Hf2BBi (R-3m) by r2SCAN -> imaginary part of the dielectric constant due to interband transitions at 0.5 eV 20, imaginary part of the dielectric constant due to interband transitions at 0.75 eV 22, imaginary part of the dielectric constant due to interband transitions at 1 eV 22, imaginary part of the dielectric constant due to interband transitions at 1.25 eV 24, imaginary part of the dielectric constant due to interband transitions at 1.5 eV 24, imaginary part of the dielectric constant due to interband transitions at 2 eV 23